Simulation summary

According to r²SCAN+rVV10, HgPb3O3 [R-3] has an energy above the ground-state hull of 96 meV per atom, a crystal binding energy relative to isolated atoms of 3.65 eV per atom, a density of 8.74 g cm⁻³ and an energy of formation including the spin-orbit interaction of -0.886 eV per atom.

Measurements on Mn2Rb3Cl7 (I4/mmm) find a density of 3.01 g/cm³ (Sr3Ti2O7 type, immersion). According to r²SCAN+U+rVV10, Mn2Rb3Cl7 [I4/mmm] has an energy above the ground-state hull of 0.0 meV per atom and a density of 3.10 g cm⁻³.

According to r²SCAN+rVV10, GaHCl2 [C2/c] has an energy above the ground-state hull of 23 meV per atom, a crystal binding energy relative to isolated atoms of 2.92 eV per atom and a density of 2.71 g cm⁻³.

At the r²SCAN level, Suzuki-type Li6MgBr8 [Fm-3m] shows an energy above the ground-state hull of 4 meV per atom, a crystal binding energy relative to isolated atoms of 3.19 eV per atom and a density of 3.54 g cm⁻³.